formula	symmetry	system	functional	remark	result
diamond cubic silicon	-	Tiᵢ	r²SCAN with HSE06 band edges	further charges may be stable	unpaired electron count at charge +2 2; unpaired electron count at charge +1 3
K5Na3Mo4O16	P1	Na vacancy, site 1a at 0.34 0.67 0.68	r²SCAN with HSE06 band edges	-	unpaired electron count at charge +1 0.00; unpaired electron count at charge 0 1; unpaired electron count at charge -1 0.00
Bi₃InMo₂O₁₂	C2/c, no. 15	v_Mo	r²SCAN with HSE06 band edges	further charges may be stable	unpaired electron count at charge +1 1; unpaired electron count at charge -1 1; unpaired electron count at charge -2 2; unpaired electron count at charge -6 0.00
NaO₂Pr	I4₁/amd, no. 141	Cl_O	r²SCAN with HSE06 band edges	further charges may be stable	unpaired electron count at charge +1 0.00; unpaired electron count at charge 0 1
Zn3(AsO4)2	P21/c	Zn vacancy, site 4e at 0.02 0.14 0.61	r²SCAN with HSE06 band edges	-	unpaired electron count at charge +2 0.00; unpaired electron count at charge 0 0.00; unpaired electron count at charge -1 1; unpaired electron count at charge -2 0.00
Mg₂O₃Zn	Cmc2₁, no. 36	vanadium on the Mg site	r²SCAN with HSE06 band edges	further charges may be stable	unpaired electron count at charge +3 0.00; unpaired electron count at charge +2 1; unpaired electron count at charge +1 2
Ba₃(PO₄)₂ (tribarium phosphate)	R3̄m, no. 166	Na_Ba, site 6c at 0 0 0.21	r²SCAN with HSE06 band edges	-	unpaired electron count at charge +1 0.00; unpaired electron count at charge 0 1; unpaired electron count at charge -1 0.00
B6O	R-3m	B vacancy, site 18h at 0.16 0.84 0.14	r²SCAN with HSE06 band edges	-	unpaired electron count at charge +1 0.00; unpaired electron count at charge 0 1; unpaired electron count at charge -1 0.00
GeO₄Ti	P2₁/c, no. 14	F_O, site 4e at 0.16 0.19 0.36	r²SCAN with HSE06 band edges	further charges may be stable	unpaired electron count at charge +1 0.00; unpaired electron count at charge 0 1
Ag₂MgS₄Sn	P4̄2m, no. 111	Al_Mg	r²SCAN with HSE06 band edges	further charges may be stable	unpaired electron count at charge +1 0.00; unpaired electron count at charge 0 1
O₆SnTi₂	P3̄1m, no. 162	Fe_Sn	r²SCAN with HSE06 band edges	further charges may be stable	unpaired electron count at charge -1 5; unpaired electron count at charge -2 4
Na₂O₂Pd	Immm, no. 71	Na_Pd	r²SCAN with HSE06 band edges	-	unpaired electron count at charge 0 1; unpaired electron count at charge -1 0.00